Compound & Symmetry & Case & Theory & Remark & Result \\
\hline
Ba3O9Ti2Zr & #164 & holes & HSE06 + SOC & - & S (600 K, doping 1e+18 cm⁻³) 809 μV/K; S (600 K, doping 1e+19 cm⁻³) 611 μV/K; S (600 K, doping 1e+20 cm⁻³) 413 μV/K; S (600 K, doping 1e+21 cm⁻³) 216 μV/K \\
magnesium chromate(VI) & #63 & - & r²SCAN & - & position of the strongest Raman peak 985 cm^-1; % of total integrated Raman intensity in the dominant peak 26; absolute Raman efficiency of the dominant peak 320 ×10⁻⁹ per cm per sr; Raman scattering efficiency integrated over the whole spectrum 1200 ×10⁻⁹ per cm per sr; average electronic dielectric constant 3.49 \\
Ni2PtSe6 & C2/m & - & HSE06 & - & calculated E_g (with SOC) 0.00 eV \\
BiO6SnY & #163 & - & r2SCAN+rVV10 & - & calculated band gap E_g 2.41 eV \\
B2H14N2Ra & #30 & - & r2SCAN+rVV10 & - & energy above the convex hull 5 meV per atom; cohesive energy E_c 3.40 eV/atom; theoretical density 2.53 g/cm³; formation energy per atom including spin-orbit coupling -0.424 eV/atom \\
Pd5Pt5Ta2 & #12 & - & r²SCAN & - & closest Pt–Pt contact distance 2.71 angstrom; nearest-neighbour Ta–Pt distance 2.71 angstrom; nearest-neighbour Ta–Pd distance 2.74 angstrom; nearest-neighbour Pd–Pt distance 2.75 angstrom \\
LiO2Ta & #194 & - & vdW-DF-C09 & - & formation energy from the elements -2.73 eV/atom \\
Al4As4In3P3 & #160 & - & r²SCAN & - & theoretical density 4.167 g/cm³; mean distance to the closest neighbouring atom 2.469 angstrom; lattice constant a 4.076 angstrom; c-axis length 70.21 angstrom; average P-site bond length (4 nearest neighbors) 2.481 angstrom \\
Ba2GaS5Te & #36 & - & r2SCAN+rVV10 & - & density of electronic states at ε_F 0.057 per eV per atom \\
monoclinic Ba2BiO6Sb & - & Ba monovacancy (V_{Ba}), at the allowed chemical potentials that minimize its formation energy & r2SCAN with HSE06 band edges & - & defect formation energy with E_F halfway between the VBM and CBM -0.03 eV \\
β-copper monoiodide & #186 & holes & HSE06 + SOC & - & S (900 K, doping 1e+18 cm⁻³) 645 μV/K; S (900 K, doping 1e+19 cm⁻³) 447 μV/K; S (900 K, doping 1e+20 cm⁻³) 256 μV/K; S (900 K, doping 1e+21 cm⁻³) 100 μV/K \\
AgI4In & #82 & - & r2SCAN+rVV10 shifted to the HSE06 gap & - & direct optical absorption onset E_onset at 1 μm⁻¹ 2.85 eV; calculated energy difference ΔE (absorption onset minus band gap) 0.03 eV; direct optical absorption onset E_onset at 10 μm⁻¹ 3.32 eV; direct optical absorption coefficient α at λ = 589 nm 0.00 per μm; ideal PCE at 0.5 μm absorber thickness (direct transitions only) 6.4 % \\
CaRh4Sb12 & #204 & - & r²SCAN & - & volume-specific absorption cross-section σ_abs/V of a small sphere in H₂O (400–700 nm) 8.2 μm²/μm³; volume-specific absorption cross-section σ_abs/V of a small sphere in H₂O (700–1350 nm) 2.3 μm²/μm³ \\
RhSiTe & #14 & - & r2SCAN + SOC & The undoped crystal's own electrons and holes change the coefficient by 10 μV/K or more up to 10¹⁸ per cm³ at 600 K and up to 10¹⁹ at 900 K, and the second set's often at heavier doping and lower temperature too. Those values hang on the gap, and on giving electrons and holes the same relaxation time. r2SCAN usually makes a gap too narrow. HSE06 gives these bands a gap of 0.95 eV & intrinsic Seebeck coefficient along the least conductive principal axis at 300 K -416 μV/K; intrinsic Seebeck coefficient along the least conductive principal axis at 600 K -204 μV/K; intrinsic Seebeck coefficient along the least conductive principal axis at 900 K -113 μV/K \\
InPdPt2Sn2Y3 & #38 & - & r²SCAN & - & interband ε_2 averaged over 800–2500 nm 20 \\
SSbSeTl & #2 & - & r2SCAN+rVV10 & - & m_e* (2° from [100]) 0.19 m_0; electron effective mass at 15° from the b axis 0.37 m_0; electron m* at 13° relative to the a–b plane normal 1.2 m_0 \\
hexagonal C40 titanium disilicide & - & - & r²SCAN & - & mean linear expansion coefficient α at 1000 K 11.1 ppm/K; mean linear expansion coefficient α at 1300 K 11.2 ppm/K \\
Y8C3OS4 & R-3m & - & r²SCAN & - & imaginary part of the interband dielectric function at 0.5 eV 5.7; imaginary part of the interband dielectric function at 0.75 eV 1.3; imaginary part of the interband dielectric function at 1 eV 0.75; imaginary part of the interband dielectric function at 1.25 eV 0.50; imaginary part of the interband dielectric function at 1.5 eV 0.75; imaginary part of the interband dielectric function at 2 eV 4.5 \\
CuIr2Nb & #139 & - & r²SCAN & - & volume-specific absorption cross-section σ_abs/V of a small sphere in H₂O (400–700 nm) 9.5 μm²/μm³; volume-specific absorption cross-section σ_abs/V of a small sphere in H₂O (700–1350 nm) 4.1 μm²/μm³ \\
Al3O6Y & #15 & holes & r2SCAN + SOC & - & S (600 K, doping 1e+18 cm⁻³) 741 μV/K; S (600 K, doping 1e+19 cm⁻³) 543 μV/K; S (600 K, doping 1e+20 cm⁻³) 345 μV/K; S (600 K, doping 1e+21 cm⁻³) 152 μV/K \\
orthorhombic GeS & Pnma & Ge on S's site, in the growth that favours it most & r2SCAN+rVV10 with HSE06 band edges & further charges may be stable & defect formation energy with E_F halfway between the VBM and CBM 1.67 eV \\
cadmium monoxide & #225 & (110) in-plane biaxial strain of -1.5% & PET-OMAD-S (machine-learned potential) & - & lowest Γ-point phonon frequency excluding acoustic modes (imaginary reported as negative) 253.4 cm^-1 \\
L12 Ga3Lu & - & - & r²SCAN & - & plasma frequency ω_p 7.5 eV; root-mean-square Fermi velocity 0.96 ×10⁶ m/s; Allen–Dynes logarithmically averaged phonon energy 13 meV; Allen–Dynes root-mean-square phonon frequency ω_2 15 meV; λ⟨ω²⟩ 140 meV²; phonon energy at which the cumulative electron-phonon coupling λ(ω) reaches half its total 13 meV \\
CrRhSn2 & #38 & - & r²SCAN & - & mean atomic volume 19.3 Å³/atom \\